Simulation summary

Mg-Pd-Au compound Mg4PdAu2 (R-3m), (0001)-oriented surface, film 21.9 angstroms in thickness
functional: r²SCAN
density of states within about 0.2 eV of the Fermi level: 0.336 states/eV per atom